According to r2SCAN+rVV10, melt-quenched amorphous SiO2-HfO2-Al2O3 (molar ratio 44.6:41.1:14.3) (remark: a learned potential made the glass; this method failed its lab check; its conductivities tend to be low) has a thermal conductivity at 100 K from Allen-Feldman theory of 0.329 W m⁻¹ K⁻¹, a thermal conductivity at 150 K from Allen-Feldman theory of 0.459 W m⁻¹ K⁻¹, a thermal conductivity at 200 K from Allen-Feldman theory of 0.554 W m⁻¹ K⁻¹, a thermal conductivity at 250 K from Allen-Feldman theory of 0.626 W m⁻¹ K⁻¹, a thermal conductivity at 400 K from Allen-Feldman theory of 0.753 W m⁻¹ K⁻¹ and a thermal conductivity at 500 K from Allen-Feldman theory of 0.798 W m⁻¹ K⁻¹.
According to r2SCAN+rVV10, amorphous Si53Al40Zr7 oxide (remark: a learned potential made the glass; this method failed its lab check; its conductivities tend to be low) has a thermal conductivity at 100 K from Allen-Feldman theory of 0.429 W m⁻¹ K⁻¹, a thermal conductivity at 150 K from Allen-Feldman theory of 0.620 W m⁻¹ K⁻¹, a thermal conductivity at 200 K from Allen-Feldman theory of 0.755 W m⁻¹ K⁻¹, a thermal conductivity at 250 K from Allen-Feldman theory of 0.854 W m⁻¹ K⁻¹, a thermal conductivity at 400 K from Allen-Feldman theory of 1.02 W m⁻¹ K⁻¹ and a thermal conductivity at 500 K from Allen-Feldman theory of 1.08 W m⁻¹ K⁻¹.
According to r2SCAN+rVV10, melt-quenched amorphous Se42Te38Ge20 (remark: a learned potential made the glass; this method failed its lab check; its conductivities tend to be low) has a thermal conductivity at 600 K from Allen-Feldman theory of 0.127 W m⁻¹ K⁻¹.
At the r2SCAN+rVV10 level, melt-quenched amorphous ZrO2-Sc2O3-Ta2O5-MgO (molar ratio 59.2:19.1:12.5:9.2) (remark: a learned potential made the glass; this method failed its lab check; its conductivities tend to be low) shows a thermal conductivity at 100 K from Allen-Feldman theory of 0.468 W m⁻¹ K⁻¹, a thermal conductivity at 150 K from Allen-Feldman theory of 0.677 W m⁻¹ K⁻¹, a thermal conductivity at 200 K from Allen-Feldman theory of 0.827 W m⁻¹ K⁻¹, a thermal conductivity at 250 K from Allen-Feldman theory of 0.932 W m⁻¹ K⁻¹, a thermal conductivity at 400 K from Allen-Feldman theory of 1.10 W m⁻¹ K⁻¹ and a thermal conductivity at 500 K from Allen-Feldman theory of 1.14 W m⁻¹ K⁻¹.
At the r2SCAN+rVV10 level, amorphous Si84Al16 oxide (remark: a learned potential made the glass; this method failed its lab check; its conductivities tend to be low) shows a thermal conductivity at 100 K from Allen-Feldman theory of 0.458 W m⁻¹ K⁻¹, a thermal conductivity at 150 K from Allen-Feldman theory of 0.643 W m⁻¹ K⁻¹, a thermal conductivity at 200 K from Allen-Feldman theory of 0.772 W m⁻¹ K⁻¹, a thermal conductivity at 250 K from Allen-Feldman theory of 0.867 W m⁻¹ K⁻¹, a thermal conductivity at 400 K from Allen-Feldman theory of 1.04 W m⁻¹ K⁻¹ and a thermal conductivity at 500 K from Allen-Feldman theory of 1.10 W m⁻¹ K⁻¹.
At the r2SCAN+rVV10 level, melt-quenched amorphous Ge35Te35As15Sn15 (remark: a learned potential made the glass; this method failed its lab check; its conductivities tend to be low) shows a thermal conductivity at 600 K from Allen-Feldman theory of 0.181 W m⁻¹ K⁻¹.